Calculated properties

BaO3Zn2 (Cmc2_1, #36) | r2SCAN meta-GGA | cell volume 357.4 Å³ | number of formula units Z 4
B1 cadmium(II) telluride | r2SCAN meta-GGA | cell volume 223.7 Å³ | number of atoms in the cell 8
Mg5O7Zn2 (I4/mmm, #139) | DFT (PBE) | cell volume (Z = 2) 273.6 Å³
antifluorite lithium sulphide | PET-OMAD-S (machine-learned potential) | cell volume 180.6 Å³ | number of formula units Z 4 | volume per atom 15.05 Å³
As2CdO2Y2Zn (P-4m2, #115) | SevenNet-0 (machine-learned potential) | cell volume 150.0 Å³ | number of atoms in the cell 8 | volume per atom 18.75 Å³
Sc6Se5 (C2/m) | r2SCAN meta-GGA | cell volume 469.6 Å³ | number of formula units Z 2
6H-perovskite Ba3FeIr2O9 | r2SCAN meta-GGA | cell volume (30 atoms) 406.5 Å³
FNa2NbO3 (I4mm, #107) | DFT (PBEsol) | cell volume (Z = 2) 185.8 Å³ | volume per atom 13.27 Å³
PRhS4 (C2/m, #12) | r2SCAN+D4 | cell volume (Z = 4) 474.2 Å³
Ga2O6Sr3 (R-3, #148) | r2SCAN meta-GGA | cell volume (hexagonal axes, 99 atoms) 1608 Å³ | volume per atom 16.24 Å³
Zr2Ta2CoIrSi4 (C222) | r2SCAN meta-GGA | cell volume (20 atoms) 324.1 Å³
C4H4AlI3N2 (P-1) | r2SCAN+D3(BJ) | cell volume (28 atoms) 545.4 Å³ | volume per atom 19.48 Å³
BaBi3Na2O13Tc (R3, #146) | vdW-DF-cx | cell volume (hexagonal axes, 120 atoms) 1944 Å³
TiO2-II (Pbcn) | r2SCAN meta-GGA | cell volume 122.6 Å³ | number of atoms in the cell 12
211 MAX phase vanadium aluminium carbide | r2SCAN meta-GGA | cell volume (Z = 2) 94.55 Å³
magnesium metagermanate ilmenite | PBE0 | cell volume (hexagonal axes, 30 atoms) 290.1 Å³ | volume per atom 9.670 Å³